First-principles data

* BaRhIn2 [Cmcm, No. 63]: r2SCAN width of hyperbolic range 0.00 eV, mean interband ε2 from 800 to 2500 nm 31
* La2Se3 [P21/m]: r2SCAN+rVV10 hole mass (at 21° from [10−1]) 0.44 m_e, hole mass (along b) 1.6 m_e, hole mass (at 20° from [101]) 4.5 m_e
* La6NiRh2 [P21/c, No. 14]: r2SCAN plasma frequency 1.90 eV, rms Fermi velocity 1.99 ×10⁵ m/s, resistivity times mean free path 29.3 ×10⁻¹⁶ Ω m², lowest plasma frequency 1.88 eV, highest plasma frequency 1.95 eV, resistivity times mean free path along best axis 27.7 ×10⁻¹⁶ Ω m²
* Cs2(SH)I [P21/m, No. 11]: r2SCAN+rVV10 field gradient Vzz (H) 2.21 ×10²¹ V/m², field gradient's asymmetry (H) 0.02, quadrupole coupling size (H) 0.153 MHz, highest NQR line (H) 0.115 MHz, field gradient Vzz (S) 18.6 ×10²¹ V/m², field gradient's asymmetry (S) 0.01
* MgW4O12 [P1]: HSE06 (remark: The relaxation evened out unequal bonds, which can close an insulator's gap, so this zero is probably false) sizes of the largest moments within atomic spheres (W) 0.22 μB
* Li2Ba2CeS5 [C2/m, No. 12]: r2SCAN band centre from the valence band top (filled shells, S 3p) -1.23 eV
* La3Re2O10 [C2/m, No. 12]: r2SCAN vibrational free energy (50 K) 62 meV/atom, vibrational free energy (100 K) 60 meV/atom, vibrational free energy (200 K) 49 meV/atom, vibrational free energy (298 K) 31 meV/atom, vibrational free energy (600 K) -63 meV/atom, vibrational free energy (1000 K) -243 meV/atom
* Zr2GaN [P63/mmc, No. 194]: r2SCAN unscreened plasma energy of free electrons 4.04 eV, least unscreened plasma energy over polarisations 3.79 eV, lowest plasmon 15.38 eV, sunlight absorbed by an opaque piece 44 %, daylight through a 10 nm film 18 %, width of hyperbolic range 0.00 eV
* Mn6PtPd [Fm-3m, No. 225]: PET-OMat-S (machine-learned potential) longitudinal speed of sound in a polycrystal 4.121 km/s, transverse speed of sound in a polycrystal 2.920 km/s, elastic Debye temperature 408.7 K
* WCr [Pm-3m], (110) surface, 8.5 Å film: LDA calculated band gap 0.00 eV
* monoclinic aluminium niobate [C2/m, No. 12], V_O center, atomic position 4i: 0.14, 0, 0.03: r2SCAN with HSE06 band edges unpaired electrons (charge +2) 0.00, unpaired electrons (charge +1) 1, unpaired electrons (charge 0) 0.00, unpaired electrons (charge -1) 1
* Sr3In2Sn [Cmmm, No. 65]: r2SCAN plasma frequency 3.72 eV, rms Fermi velocity 7.81 ×10⁵ m/s, resistivity times mean free path 29.1 ×10⁻¹⁶ Ω m², lowest plasma frequency 2.44 eV, highest plasma frequency 5.07 eV, resistivity times mean free path along best axis 17.0 ×10⁻¹⁶ Ω m²
* calcium orthogermanate [Pnma, No. 62]: r2SCAN band gap's slope at 300 K -0.92 meV/K, band gap's zero point shift -596 meV, band gap's shift at 300 K -741 meV, band gap's change from 0 to 300 K -145 meV, mean electronic permittivity 3.00
* Ag8SF6 [R-3]: r2SCAN electronic permittivity 5.96, ionic permittivity 6.14, refractive index 2.44, birefringence 0.048, reflectance below the gap 0.175, electronic polarisability 35.5 Å³ per formula unit
* VAuGa2 [P4/mmm]: PET-OMat-S (machine-learned potential) elastic constant C11 202.1 GPa, elastic constant C12 56.14 GPa, elastic constant C13 90.67 GPa, elastic constant C33 147.9 GPa, elastic constant C44 -23.17 GPa
* Ag2HfS3 [Cmce, No. 64]: r2SCAN (remark: without LO-TO splitting) top optical phonon 340 cm⁻¹
* RhGa3P2 [Cm, No. 8]: r2SCAN+rVV10 energy above competing phases 64 meV/atom, cohesive energy 4.20 eV/atom, states at Fermi level 0.12 per eV per atom
* BaAuSn [Imm2]: Eliashberg theory (on r2SCAN's linear response, with PBEsol's spin-orbit correction) Sommerfeld coefficient γ in r2SCAN, with any correction for spin-orbit coupling 2.44 mJ/(mol K²), superconducting temperature by anisotropic Eliashberg theory in r2SCAN, with any correction for spin-orbit coupling 0.0 K, electron-phonon coupling λ 0.29, superconducting temperature by isotropic Eliashberg theory 0.0 K, product of λ and the phonons' mean square energy in r2SCAN, with any correction for spin-orbit coupling 34 meV², logarithmic mean energy of the phonons that couple in r2SCAN, with any correction for spin-orbit coupling 9.3 meV
* PtAuZn4 [C2/m, No. 12]: r2SCAN absorption of a small sphere in water (400 to 700 nm) 21 μm²/μm³, absorption of a small sphere in water (700 to 1350 nm) 2.7 μm²/μm³
* Y4CoAu3 [P4/mmm, No. 123]: r2SCAN site moments (Co) 1.62 μB
* LiSi2N3 [Cmc21, No. 36], C_N center, Wyckoff position 8b at (0.2, 0.36, 0.13): HSE06 transition level above valence band (+1/0) 0.15 eV, transition level below conduction band (+1/0) 6.35 eV, transition level above valence band (0/-1) 1.92 eV, transition level below conduction band (0/-1) 4.58 eV
* TaRh3 [P63/mmc]: SevenNet-0 (machine-learned potential) lowest optical phonon at the zone centre (negative if imaginary) 30.34 cm⁻¹
* Pd6Si5 [P21/m, No. 11]: r2SCAN elastic constant (C46) 3.3 GPa
* TiMo2Sn [Ama2, No. 40]: r2SCAN interband ε2 (3 eV) 23, interband ε2 (5 eV) 8.2
* Mg(CH2N5)2·4H2O [P-1]: r2SCAN+rVV10 shifted to the HSE06 gap refractive index at 589 nm (at 16° from c) 1.49, refractive index at 589 nm (at 27° from a) 1.74, refractive index at 589 nm (at 57° from b) 1.76
* Sr2AgZn [Amm2, No. 38]: PET-OMAD-S (machine-learned potential) (remark: without LO-TO splitting) top optical phonon 137 cm⁻¹
* SrIrGa3 [Cmcm]: r2SCAN shear modulus 39 GPa, Young's modulus 99 GPa
* GaAl3Sb4 [P-43m], (100) surface, ending in half a plane of GaAl over 2 Sb, from the bulk band edges: HSE06 surface electron affinity 3.81 eV
* Ca2Ni [C2/m]: r2SCAN+rVV10 site moments (Ni) 0.12 μB
* LaPdGe2 [Cmcm, No. 63]: r2SCAN elastic constant (C11) 137 GPa, elastic constant (C12) 77.8 GPa, elastic constant (C13) 56.0 GPa, elastic constant (C22) 158 GPa, elastic constant (C23) 81.0 GPa, elastic constant (C33) 155 GPa
* La2MnRhSi4 [Amm2, No. 38]: r2SCAN plasma frequency 1.91 eV, rms Fermi velocity 2.53 ×10⁵ m/s, resistivity times mean free path 36.4 ×10⁻¹⁶ Ω m², lowest plasma frequency 1.86 eV, highest plasma frequency 1.94 eV, resistivity times mean free path along best axis 33.9 ×10⁻¹⁶ Ω m²
* Ag2SiSeTe2 [Cmc21, No. 36]: PBEsol calculated smallest direct gap 0.543 eV